{"compound": "monoclinic Sc2ZrAu3", "space_group": "P2/m, #10", "method": "r²SCAN", "magnetisation μ_0M [T]": 0.091, "spin polarization at the Fermi level [%]": 24}